Simulation summary

1. Pt₅P₅HS₅Cl₂ (space group Cc): r2SCAN meta-GGA density 6.07 g/cm³